Computed values

* Mg3ZnSi2O8 in R-3m: rigid-ion Morse (force field) polycrystalline shear modulus in the Voigt-Reuss-Hill approximation 100.5 GPa, polycrystalline Young's modulus (Hill) 255.4 GPa, elastic tensor component C11 323.4 GPa, elastic tensor component C12 121.5 GPa, elastic tensor component C13 110.6 GPa, elastic tensor component C33 337.5 GPa
* Br6K2Ta in P2_1/c: r2SCAN+rVV10 nearest-neighbour bond length d(Ta–Br) 2.55 angstrom, nearest-neighbour bond length d(K–Br) 3.29 angstrom
* ZrB12(110) on top of GdGaO3(100): r2SCAN+rVV10 shortest distance across the interface 1.45 angstrom, dipole potential step across the interface 0.859 eV
* Ca2CoO6Te in P2_1/c: r2SCAN+U TMF 12 K, Curie–Weiss temperature -21 K, bandwidth of spin-wave excitations 3.1 meV, fastest spin-wave speed 0.55 km s⁻¹, slowest spin-wave velocity vsw 0.20 km s⁻¹
* BaGa4O8Sr in Imm2, T = 600 K: r2SCAN κL along a 1.3 W/m·K, b-direction phonon thermal conductivity kph 1.4 W/m·K, κL,c 1.3 W/m·K
* Ba2O6SrTa in C2/m, (010) face, 12.1-Å-thick slab: HISS calculated energy band gap 0.0 eV
* C18H10F4N2O5Zn in P-1: r2SCAN+rVV10 nearest-neighbour bond length d(H–O) 0.99 angstrom, nearest-neighbour bond length d(H–C) 1.08 angstrom, nearest-neighbour bond length d(C–O) 1.25 angstrom, nearest-neighbour bond length d(C–F) 1.33 angstrom, nearest-neighbour bond length d(N–C) 1.33 angstrom, minimum C–C interatomic distance 1.38 angstrom
* Si11Yb8 in Imm2, (001) face, 2 Yb termination above 2 Si and, on the other side, Yb termination above Yb and 2 Si: r2SCAN average surface energy 0.77 J/m^2, mean direction-averaged surface stress (tensile positive) 0.8 N/m